Calculated properties

- BeTe (F-43m), +1% uniaxial strain along [111], other dimensions held: PBE+SOC calculated band gap Eg 1.64 eV [expt.: unstrained BeTe (F-43m): band gap 2.8 eV]
- LuPdZn (No. 189): PBE calculated band gap Eg 0.00 eV
- WPo₃O₉ (No. 173): r2SCAN+rVV10 calculated band gap Eg 2.67 eV
- Tl₂CaO₂ (No. 166): HSE06 calculated band gap Eg 2.48 eV
- ordered In₂Te₀.₅Se₂.₅ (No. 1): HSE06 calculated band gap Eg 1.51 eV
- filled skutterudite CeRu₄P₁₂: PBE calculated band gap Eg 0.19 eV [expt.: band gap 0.08 eV (filled skutterudite, NMR)]
- InI (indium monoiodide) (No. 63), external pressure of 2 GPa: PBEsol calculated band gap Eg 0.57 eV
- ordered Si₀.₅Ge₀.₅ (No. 164), +3.6% axial strain in the [0001] direction: rSCAN calculated band gap Eg 0.24 eV [expt.: Si0.5Ge0.5 (alloy, amorphous): optical gap 1.43 eV (film, hydrogenated a-Si,Ge:H, about 50 at.% Ge, magnetron sputtered, Tauc plot)]
- K₂PdBr₆ (potassium hexabromopalladate) (No. 148): HSE06 calculated band gap Eg 1.40 eV
- LaIrGaSn₂ (No. 129): r²SCAN calculated band gap Eg 0.00 eV
- LaIrGe (No. 109), constrained to the LaAlGe lattice: AM05 calculated band gap Eg 0.00 eV [expt.: unstrained LaIrGe (tI12 (LaPtSi), I41md): band gap 0 eV (a metal, no gap)]
- CrMnS2 (P4/mmm): WC calculated band gap Eg 0.00 eV
- Os3Al (Fm-3m): r²SCAN calculated band gap Eg 0.00 eV
- Na₅Cu₃Au₂O₁₀ (No. 2): HSE06 calculated band gap Eg 2.32 eV
- orthorhombic potassium arsenate monobasic: HSE06 calculated band gap Eg 6.14 eV
- zinc-blende indium monophosphide (No. 216), under biaxial strain of +1.5% in the (111) plane, other dimensions fixed: GLLB-SC calculated band gap Eg 1.18 eV [expt.: unstrained InP (F-43m): band gap 1.3 eV (300 K)]